ordered In0.5Ga0.5S (I4/mcm) | DFT-r2SCAN | splitting of the top two valence bands 1.10 eV
Rb2Zn2AsP (P-6m2) | r2SCAN+rVV10 | splitting of the top two valence bands 0.00 eV